Computed values

According to r2SCAN meta-GGA, Sc3Rh2Ir in P-3m1 has a reflectance dip wavelength of 420 nm and a R_min at the reflectivity dip of 28 %.
According to r2SCAN meta-GGA, Nb2MnRu in P4/mmm has a reflectance dip wavelength of 390 nm and a R_min at the reflectivity dip of 57 %.
According to r2SCAN meta-GGA, MgCo₂Sn₄ in R3̄m has a reflectance dip wavelength of 430 nm and a R_min at the reflectivity dip of 46 %.
According to r²SCAN+rVV10, Sr2IrP in Amm2 has a reflectance dip wavelength of 500 nm and a R_min at the reflectivity dip of 38 %.
According to r2SCAN meta-GGA, BaMg6Sn2 in P4/mmm has a reflectance dip wavelength of 440 nm and a R_min at the reflectivity dip of 64 %.
According to r2SCAN meta-GGA, NiIrSi₂ in Pmm2 has a reflectance dip wavelength of 660 nm and a R_min at the reflectivity dip of 44 %.
At the r2SCAN meta-GGA level, YIrPdGe₂ in I4̄m2 shows a reflectance dip wavelength of 390 nm and a R_min at the reflectivity dip of 35 %.
According to r2SCAN meta-GGA, NiZnSn in P4/nmm has a reflectance dip wavelength of 500 nm and a R_min at the reflectivity dip of 42 %.